Computed values

1. amorphous Hf0.35Ti0.34Sc0.31O1.845: r²SCAN+rVV10 (remark: a learned potential made the glass) density 6.027 g/cm³, Young's modulus 133.653 GPa, mean coordination of the cations 6.090, mean bond length 2.061 Å, formation energy -3.611 eV/atom
2. chromium aluminum carbide Cr3AlC2 (space group P63/mmc): r2SCAN density 5.26 g/cm³, energy above competing phases 25 meV/atom, cohesive energy 4.94 eV/atom, states at Fermi level 0.59 per eV per atom
3. amorphous SiAlOxNy (Si:Al = 75:25, O:N = 80:20): r²SCAN+rVV10 (remark: a learned potential made the glass) density 2.47 g/cm³
4. manganese hafnium zirconium sulfide Mn2HfZr2S8 (space group C2/m): HSE06 density 4.249 g/cm³, mean distance to the nearest neighbour 2.499 Å, lattice constant b 7.338 Å, lattice constant c 6.432 Å, β of the conventional cell 96.26 °, mean distance from Zr to its 6 nearest neighbours 2.559 Å
5. KCeCl3 (space group Pnma): r²SCAN+U density 3.14 g/cm³, energy above competing phases 101 meV/atom
6. amorphous SiBOxNy (Si:B = 75:25, O:N = 50:50): r²SCAN+rVV10 (remark: a learned potential made the glass) density 2.620 g/cm³, Young's modulus 146.667 GPa, mean coordination of the cations 3.754, mean bond length 1.640 Å, formation energy -1.837 eV/atom
7. indium aluminum fluoride InAl2F7 (space group Pmc21): r2SCAN density 3.86 g/cm³, energy above competing phases 23 meV/atom, cohesive energy 5.01 eV/atom
8. palladium iridium germanide PdIrGe (space group P4/nmm): r2SCAN density 13.05 g/cm³, mean distance to the nearest neighbour 2.411 Å, lattice constant a 3.893 Å, lattice constant c 6.236 Å, mean distance from the Ir site to its 8 nearest neighbours 2.609 Å
9. tungsten chromium boride W3CrB3 (space group Cmcm): r2SCAN density 14.40 g/cm³, energy above competing phases 26 meV/atom, cohesive energy 6.91 eV/atom, states at Fermi level 0.37 per eV per atom
10. U-Co compound UCo5 (space group R-3m): r2SCAN density 11.23 g/cm³, energy above competing phases 35 meV/atom, cohesive energy 4.87 eV/atom, states at Fermi level 0.85 per eV per atom
11. Y3ZrP4 (space group R-3m): r2SCAN density 4.63 g/cm³, energy above competing phases 9 meV/atom, cohesive energy 5.73 eV/atom, states at Fermi level 0.20 per eV per atom
12. Ca5Ga3 (space group I4/mcm): r2SCAN density 2.92 g/cm³
13. platinum silicide Pt2Si3 (space group P63/mmc): r2SCAN density 9.91 g/cm³, energy above competing phases 17 meV/atom, cohesive energy 5.61 eV/atom, states at Fermi level 0.24 per eV per atom
14. amorphous Hf49Zr35Si16 oxide: r²SCAN+rVV10 (remark: a learned potential made the glass) density 6.955 g/cm³, Young's modulus 127.242 GPa, mean coordination of the cations 6.030, mean bond length 2.061 Å, formation energy -3.567 eV/atom
15. amorphous As35Te60Se5: r²SCAN+rVV10 (remark: a learned potential made the glass) density 5.33 g/cm³
16. MgZnIn2As2Se2 (space group Pm): HSE06 density 4.857 g/cm³, mean distance to the nearest neighbour 2.548 Å, mean distance from Zn to its 4 nearest neighbours 2.535 Å, mean distance from Mg to its 4 nearest neighbours 2.601 Å
17. barium cobalt tantalum oxide Ba2CoTaO6 (space group Immm): r²SCAN+U density 7.66 g/cm³, formation energy with spin-orbit coupling -2.826 eV/atom
18. Mn3AsN (space group I4/mcm): r2SCAN density 6.15 g/cm³
19. zirconium titanium nitride Zr2TiN2 (space group Immm): r2SCAN density 6.41 g/cm³, energy above competing phases 102 meV/atom, cohesive energy 6.67 eV/atom, states at Fermi level 0.50 per eV per atom
20. amorphous Sn–Te (10 at.% Sn and 90 at.% Te): r²SCAN+rVV10 (remark: a learned potential made the glass) density 5.83 g/cm³
21. RuZn3 (space group I4/mmm): r2SCAN density 9.11 g/cm³, energy above competing phases -30 meV/atom, cohesive energy 2.84 eV/atom, states at Fermi level 0.20 per eV per atom
22. potassium strontium tantalum oxide KSr2Ta3O9 (space group P63/mmc): r2SCAN density 7.43 g/cm³, energy above competing phases 94 meV/atom, cohesive energy 6.59 eV/atom
23. amorphous Al0.53Si0.47O1.735: r²SCAN+rVV10 (remark: a learned potential made the glass) density 2.66 g/cm³
24. Sr3MgSe2S2 (space group P4mm), superlattice with a 2 + 2 repeat: r2SCAN density 3.875 g/cm³, mean distance to the nearest neighbour 2.810 Å, lattice constant a 4.294 Å, lattice constant c 11.83 Å, mean distance from S to its 6 nearest neighbours 2.972 Å, mean distance from Se to its 6 nearest neighbours 3.050 Å
25. amorphous Ni0.66Si0.27P0.07: r2SCAN (remark: a learned potential made the glass; some cells are partly ordered) density 7.25 g/cm³
26. LiIn4As3 (space group R-3m): r²SCAN+rVV10 density 5.46 g/cm³, energy above competing phases 107 meV/atom, cohesive energy 2.95 eV/atom, states at Fermi level 0.12 per eV per atom
27. BaSr3Al2Ir2SbAsO6 (space group P4mm): r2SCAN density 7.29 g/cm³, energy above competing phases 87 meV/atom, cohesive energy 5.54 eV/atom, states at Fermi level 0.22 per eV per atom
28. amorphous Fe0.68Al0.05B0.27: r2SCAN (remark: a learned potential made the glass) density 6.90 g/cm³
29. Sr3NiZn2Sb4 (space group P21/m): r2SCAN density 5.38 g/cm³, energy above competing phases 103 meV/atom, cohesive energy 3.04 eV/atom, states at Fermi level 0.27 per eV per atom
30. Nb2Pt2Se5Te3 (space group P3m1): rVV10 density 7.590 g/cm³, mean distance to the nearest neighbour 2.676 Å, lattice constant a 3.774 Å, lattice constant c 24.01 Å, mean distance from the Nb site to its 6 nearest neighbours 2.767 Å
31. hafnium titanium nitride HfTi2N (space group C2/m): r2SCAN density 7.94 g/cm³, energy above competing phases 80 meV/atom, cohesive energy 6.18 eV/atom, states at Fermi level 0.52 per eV per atom
32. thallium rhodium niobium oxide Tl4RhNb3O14 (space group R-3m): r2SCAN density 8.22 g/cm³, energy above competing phases 52 meV/atom, cohesive energy 5.11 eV/atom